The Be(i) defect in Ti4TaN4 (space group I4/m) was studied in r2SCAN meta-GGA, where its Be binding energy (one added atom) equals -1.38 eV, its lattice volume expansion due to a single beryllium interstitial equals 6.4 Å^3 and its change in the cell's net magnetic moment due to a single beryllium interstitial equals 0.00 μ_B.